Computed values

L1₂-ordered Pt3Ag by DFT-r2SCAN => average phonon frequency of the Pt atoms 109 cm-1, average phonon frequency of the Ag atoms 156 cm-1
TiTaGe (P-62m) by optPBE-vdW => mean density of states in a window of roughly ±0.4 eV centred on EF 0.810 states/eV per atom
MgZn2(AsO4)2 (P2_1/c), point defect V(Mg), in the growth environment that most promotes this defect by r2SCAN with HSE06 band edges (remark: further charges may be stable) => E_form (EF at midgap) 3.68 eV
CaC2-type LuC2 (I4/mmm) by DFT-r2SCAN => relative increase in electrical resistivity with temperature at 300 K 0.39 % per K, ρ(77 K) 2.2 uOhm cm, resistivity of a 8 nm nanowire along the most favorable of the three axes at 300 K 17 uOhm cm, current-weighted average electron MFP ⟨ℓ⟩ at 300 K 7.4 nm, Drude momentum relaxation time at 300 K 6.4 fs, electronic thermal conductivity κe at 300 K estimated using the Wiedemann-Franz law 53 W/(m·K)
CaCu4Cd (F-43m), lattice parameters set to CaCu4In values by DFT-HSE06 => lowest ω_opt(Γ) (< 0 if imaginary) 90.98 cm-1
PdSn(BO3)2 (P-1) by DFT-r2SCAN => boron 2p occupation number per atom 1.0, occupied B 2p band centre relative to the VBM -6.07 eV, oxygen 2p occupation number per atom 4.9, occupied O 2p band centre relative to the VBM -4.61 eV
Ba2GeF8 (C2/m) by r2SCAN shifted to the HSE06 gap => photon energy hν at the 1 per micron onset of direct absorption 8.78 eV, theoretical onset–gap separation (E_onset − E_gap) 0.29 eV, photon energy hν at the 10 per micron onset of direct absorption 9.45 eV, direct-transition absorption coefficient α(589 nm) 0.00 per μm, limiting efficiency of a 0.5-micrometre-thick solar cell based on the direct absorption spectrum 0.0 %
Mg2RhGe (R3m) by DFT-r2SCAN => CIELAB lightness L* 79, CIELAB red-green coordinate a* 3, CIELAB yellow-blue coordinate b* 9, CIELAB chroma C* 10